- RuAl (No. 187): PET-OMat-S (machine-learned potential) conventional cell volume (Z = 1) 28.22 Å³
- SiSSe (P21/c): HSE06+D3 conventional cell volume 313.9 Å³, number of atoms in the cell 12, volume per atom 26.16 Å³
- 24R-SiC: PET-MAD-S 1.6 (machine-learned potential) conventional cell volume (hexagonal axes) 496.8 Å³, number of atoms in the cell 48
- InO(OH) (No. 31): r²SCAN+rVV10 conventional cell volume 79.44 Å³, number of formula units Z 2, volume per atom 9.930 Å³
- RhGe2 (No. 12): r²SCAN conventional cell volume (Z = 4) 194.4 Å³
- PbGeSi14 (No. 111): r²SCAN conventional cell volume 340.4 Å³, number of formula units Z 1
- SnGe2O6 (No. 15): PET-MAD-S 1.6 (machine-learned potential) conventional cell volume 476.0 Å³, number of atoms in the cell 36, volume per atom 13.22 Å³
- Y2ZnSnN4 (No. 6): PET-OMAD-S (machine-learned potential) conventional cell volume (8 atoms) 124.4 Å³